According to r²SCAN, Rh₄Cu₂B₃ [Amm2] has a ħω_p (intraband, unscreened) of 4.95 eV, a smallest principal Drude plasma energy ħω_p of 3.33 eV, a lowest bulk plasmon energy of 23.58 eV, a solar absorptance of an opaque sample of 43 %, a visible transmittance T_vis at a film thickness of 10 nm of 26 % and a hyperbolic bandwidth of 0.00 eV. According to r²SCAN, NaHg [Cmcm] has a ħω_p (intraband, unscreened) of 4.92 eV, a smallest principal Drude plasma energy ħω_p of 3.29 eV, a lowest bulk plasmon energy of 2.50 eV, a width of the transparent region above the plasmon frequency of 0.00 eV, a Q_LSP (−ε′/ε″) at 633 nm of 2.6 and a solar absorptance of an opaque sample of 27 %. According to r²SCAN, Nb₂Au [P4/nmm] has a ħω_p (intraband, unscreened) of 4.59 eV, a smallest principal Drude plasma energy ħω_p of 4.54 eV, a lowest bulk plasmon energy of 11.63 eV, a solar absorptance of an opaque sample of 41 %, a visible transmittance T_vis at a film thickness of 10 nm of 17 % and a hyperbolic bandwidth of 0.00 eV. According to r²SCAN, Y₃Rh₇P₂ [Cmmm] has a ħω_p (intraband, unscreened) of 3.31 eV, a smallest principal Drude plasma energy ħω_p of 2.81 eV, a lowest bulk plasmon energy of 13.14 eV, a Q_LSP (−ε′/ε″) at 633 nm of 0.05, a solar absorptance of an opaque sample of 40 % and a visible transmittance T_vis at a film thickness of 10 nm of 19 %. At the r²SCAN level, Ir5Zn2GaB2 [P4/mbm] shows a ħω_p (intraband, unscreened) of 4.60 eV, a smallest principal Drude plasma energy ħω_p of 3.74 eV, a lowest bulk plasmon energy of 22.22 eV, a solar absorptance of an opaque sample of 46 %, a visible transmittance T_vis at a film thickness of 10 nm of 31 % and a hyperbolic bandwidth of 0.00 eV. According to r²SCAN, LaNi₄Si [Cmmm] has a ħω_p (intraband, unscreened) of 3.89 eV, a smallest principal Drude plasma energy ħω_p of 3.29 eV, a lowest bulk plasmon energy of 15.04 eV, a Q_LSP (−ε′/ε″) at 633 nm of 0.38, a solar absorptance of an opaque sample of 36 % and a visible transmittance T_vis at a film thickness of 10 nm of 27 %. According to r²SCAN, Zr₃Ir₂CuGa₂Al [Amm2] has a ħω_p (intraband, unscreened) of 3.52 eV, a smallest principal Drude plasma energy ħω_p of 1.32 eV, a lowest bulk plasmon energy of 16.54 eV, a solar absorptance of an opaque sample of 42 %, a visible transmittance T_vis at a film thickness of 10 nm of 21 % and a hyperbolic bandwidth of 0.35 eV. According to r²SCAN, TaMo₃ [P4/nmm] has a ħω_p (intraband, unscreened) of 6.56 eV, a smallest principal Drude plasma energy ħω_p of 6.18 eV, a lowest bulk plasmon energy of 10.92 eV, a Q_LSP (−ε′/ε″) at 633 nm of 0.04, a solar absorptance of an opaque sample of 35 % and a visible transmittance T_vis at a film thickness of 10 nm of 15 %. According to r²SCAN+rVV10, Y₃MgC₃ [Pmma] has a ħω_p (intraband, unscreened) of 2.56 eV, a smallest principal Drude plasma energy ħω_p of 1.88 eV, a lowest bulk plasmon energy of 13.84 eV, a solar absorptance of an opaque sample of 55 %, a visible transmittance T_vis at a film thickness of 10 nm of 50 % and a hyperbolic bandwidth of 0.00 eV. At the r²SCAN level, Cu₅Au₂Al₂ [C2/m] shows a ħω_p (intraband, unscreened) of 6.34 eV, a smallest principal Drude plasma energy ħω_p of 5.36 eV, a lowest bulk plasmon energy of 14.34 eV, a Q_LSP (−ε′/ε″) at 633 nm of 1.0, a solar absorptance of an opaque sample of 26 % and a visible transmittance T_vis at a film thickness of 10 nm of 34 %. At the r²SCAN level, VRhIr4 [Cmmm] shows a ħω_p (intraband, unscreened) of 5.85 eV, a smallest principal Drude plasma energy ħω_p of 4.65 eV, a Q_LSP (−ε′/ε″) at 633 nm of 0.32, a solar absorptance of an opaque sample of 26 %, a visible transmittance T_vis at a film thickness of 10 nm of 8 % and a hyperbolic bandwidth of 0.00 eV. According to r²SCAN, Sr₃In₁₁ [Immm] has a ħω_p (intraband, unscreened) of 4.35 eV, a smallest principal Drude plasma energy ħω_p of 3.99 eV, a lowest bulk plasmon energy of 11.01 eV, a Q_LSP (−ε′/ε″) at 633 nm of 0.29, a solar absorptance of an opaque sample of 31 % and a visible transmittance T_vis at a film thickness of 10 nm of 16 %. According to r²SCAN+rVV10, Nb₂PtSe₄S₂ [C2/m] has a ħω_p (intraband, unscreened) of 2.15 eV, a smallest principal Drude plasma energy ħω_p of 0.36 eV, a lowest bulk plasmon energy of 20.78 eV, a solar absorptance of an opaque sample of 64 %, a visible transmittance T_vis at a film thickness of 10 nm of 40 % and a hyperbolic bandwidth of 0.53 eV. According to r²SCAN, Nb₁₀Ge₆B [P3̄1m] has a ħω_p (intraband, unscreened) of 3.13 eV, a smallest principal Drude plasma energy ħω_p of 3.05 eV, a lowest bulk plasmon energy of 20.16 eV, a Q_LSP (−ε′/ε″) at 633 nm of 0.05, a solar absorptance of an opaque sample of 43 % and a visible transmittance T_vis at a film thickness of 10 nm of 24 %. At the r²SCAN level, ordered Ta₀.₅Nb₀.₅Ni₂Ir [Amm2] shows a ħω_p (intraband, unscreened) of 2.24 eV, a smallest principal Drude plasma energy ħω_p of 1.72 eV, a lowest bulk plasmon energy of 15.13 eV, a solar absorptance of an opaque sample of 40 %, a visible transmittance T_vis at a film thickness of 10 nm of 11 % and a hyperbolic bandwidth of 0.00 eV. According to r²SCAN, Sc₄C₂BiP [P6̄m2] has a ħω_p (intraband, unscreened) of 4.42 eV, a smallest principal Drude plasma energy ħω_p of 0.09 eV, a lowest bulk plasmon energy of 13.57 eV, a solar absorptance of an opaque sample of 49 %, a visible transmittance T_vis at a film thickness of 10 nm of 30 % and a hyperbolic bandwidth of 1.07 eV. At the r²SCAN level, BaAg₂As₂ [I4/mmm] shows a ħω_p (intraband, unscreened) of 2.50 eV, a smallest principal Drude plasma energy ħω_p of 2.27 eV, a lowest bulk plasmon energy of 11.85 eV, a solar absorptance of an opaque sample of 58 % and a hyperbolic bandwidth of 0.00 eV. According to r²SCAN, NdPdP [P63/mmc] has a ħω_p (intraband, unscreened) of 2.76 eV, a smallest principal Drude plasma energy ħω_p of 1.64 eV, a lowest bulk plasmon energy of 15.18 eV, a solar absorptance of an opaque sample of 55 %, a visible transmittance T_vis at a film thickness of 10 nm of 31 % and a hyperbolic bandwidth of 0.23 eV. According to r²SCAN, Ba₃RhPt₆B₂ [R3̄m] has a ħω_p (intraband, unscreened) of 2.89 eV, a smallest principal Drude plasma energy ħω_p of 2.53 eV, a lowest bulk plasmon energy of 16.63 eV, a Q_LSP (−ε′/ε″) at 633 nm of 0.01, a solar absorptance of an opaque sample of 44 % and a visible transmittance T_vis at a film thickness of 10 nm of 29 %. At the r²SCAN level, LaScB₁₂ [P4/mmm] shows a ħω_p (intraband, unscreened) of 4.76 eV, a smallest principal Drude plasma energy ħω_p of 4.34 eV, a lowest bulk plasmon energy of 1.63 eV, a width of the transparent region above the plasmon frequency of 0.00 eV, a solar absorptance of an opaque sample of 53 % and a visible transmittance T_vis at a film thickness of 10 nm of 64 %. At the r²SCAN level, CaGa₂ [P6₃/mmc] shows a ħω_p (intraband, unscreened) of 1.95 eV, a smallest principal Drude plasma energy ħω_p of 1.48 eV, a lowest bulk plasmon energy of 13.26 eV, a solar absorptance of an opaque sample of 40 %, a visible transmittance T_vis at a film thickness of 10 nm of 9 % and a hyperbolic bandwidth of 0.00 eV. At the r²SCAN level, PaPuP2 [R-3m] shows a ħω_p (intraband, unscreened) of 2.23 eV, a smallest principal Drude plasma energy ħω_p of 2.15 eV, a lowest bulk plasmon energy of 16.84 eV, a solar absorptance of an opaque sample of 55 %, a visible transmittance T_vis at a film thickness of 10 nm of 42 % and a hyperbolic bandwidth of 0.00 eV. According to r²SCAN, Ca₄Ag₅Au₂ [P2/m] has a ħω_p (intraband, unscreened) of 4.63 eV, a smallest principal Drude plasma energy ħω_p of 4.37 eV, a lowest bulk plasmon energy of 8.39 eV, a Q_LSP (−ε′/ε″) at 633 nm of 1.0, a solar absorptance of an opaque sample of 32 % and a visible transmittance T_vis at a film thickness of 10 nm of 42 %. According to r²SCAN, Sc₂Co [I4/mcm] has a ħω_p (intraband, unscreened) of 2.42 eV, a smallest principal Drude plasma energy ħω_p of 1.61 eV, a lowest bulk plasmon energy of 14.43 eV, a Q_LSP (−ε′/ε″) at 633 nm of 0.02, a solar absorptance of an opaque sample of 44 % and a visible transmittance T_vis at a film thickness of 10 nm of 24 %.